Simulation summary

KAg₃Mn(CN)₆ in P312 | r2SCAN | K root mean square displacement (1D RMSD) at 298 K 0.185 Å | Ag root mean square displacement (1D RMSD) at 298 K 0.214 Å | Mn root mean square displacement (1D RMSD) at 298 K 0.143 Å | C root mean square displacement (1D RMSD) at 298 K 0.185 Å | N root mean square displacement (1D RMSD) at 298 K 0.185 Å